Simulation summary

HSE06+D3(BJ) run on VHf₂SSe₅ (Cm, no. 8) finished: magnetization M = 0.16 μ_B/atom
r²SCAN+rVV10 run on bilayer with MoS₂ on top of phosphorene finished: interlayer binding energy per unit area = 19.10 meV/Å², interlayer separation = 3.397 angstrom, interface dipole potential step = 0.024 eV
r2SCAN run on Ca3Al2In4 (C2/m) finished: formation energy per atom = -0.44 eV atom⁻¹
rVV10 run on Mg₃CdAt₈ (I4̄2m, no. 121) finished: atomic volume = 43.5 Å^3/atom
r2SCAN run on Cu₂ZnF₈ (P4/mcc, no. 124) finished: electron mass m* in the basal (ab) plane = 6.5 m₀, electron effective mass along the c axis = 1.4 m₀
r2SCAN run on ScMoC2 (R-3m) finished: ε2 at 3 eV excluding the intraband (Drude) term = 11, ε2 at 5 eV excluding the intraband (Drude) term = 11
r²SCAN+rVV10 run on C36H20F4N10O8 (P-1) finished: n(C 2p) per atom summed over filled states = 2.5, occupied C 2p band centre relative to the VBM = -6.38 eV, n(H 1s) per atom summed over filled states = 0.6, occupied H 1s band centre relative to the VBM = -7.34 eV, n(O 2p) per atom summed over filled states = 4.3, occupied O 2p band centre relative to the VBM = -5.13 eV
r2SCAN run on Ba₂Pd₆InSn (C2/m, no. 12) finished: formation energy per atom = -0.61 eV atom⁻¹
HSE06 run on ScFe₄P₂ (P4₂/mnm, no. 136), (001) facet, 3.5 Å film finished: density of states within about 0.2 eV of the Fermi energy = 0.228 states/eV per atom, spin polarization near the Fermi level = -73.16 %, largest local spin magnetic moment μ_spin = 3.002 Bohr magnetons
r2SCAN run on silver zinc phosphate (P2₁/c, no. 14) finished: zz component of the Ag electric-field-gradient tensor in its principal axis system = -7.75 ×10²¹ V/m², ηQ(Ag) = 0.56, zz component of the Zn electric-field-gradient tensor in its principal axis system = -0.81 ×10²¹ V/m², ηQ(Zn) = 0.85, abs(CQ) for Zn = 2.40 MHz, highest ν_NQR(Zn) = 0.651 MHz
r2SCAN run on HgP₂ (Pna2₁, no. 33) finished: pressure coefficient of the highest-frequency mode = 6.8 cm-1/GPa, Grüneisen parameter γi of the highest-wavenumber mode = 0.91, smallest Gruneisen parameter of phonon modes at 50 cm-1 and above = 0.0, B0 = 62 GPa
r2SCAN run on MgCd3Te3Se (Pm) finished: computed E_gap = 1.29 eV
r2SCAN run on TlScF₄ (C2/c, no. 15), paired Sc-on-Tl and Tl-on-Sc antisites, charge: 0 finished: defect formation energy E_form of a closely spaced antisite pair = 1.71 eV
HSE06 with spin–orbit coupling run on Zn₂Ti₃O₈ (C2/m, no. 12), holes finished: peak τ-scaled power factor σS²/τ at 300 K = 19 ×10¹⁰ W/(m K² s), peak τ-scaled power factor σS²/τ at 600 K = 31 ×10¹⁰ W/(m K² s), peak τ-scaled power factor σS²/τ at 900 K = 35 ×10¹⁰ W/(m K² s)
PBEsol run on VSn (R-3m) finished: atomic volume = 17.5 Å^3/atom
r2SCAN run on YSc₂In (I4̄m2, no. 119) finished: ε2 at 0.5 eV excluding the intraband (Drude) term = 61, ε2 at 0.75 eV excluding the intraband (Drude) term = 41, ε2 at 1 eV excluding the intraband (Drude) term = 30, ε2 at 1.25 eV excluding the intraband (Drude) term = 26, ε2 at 1.5 eV excluding the intraband (Drude) term = 24, ε2 at 2 eV excluding the intraband (Drude) term = 18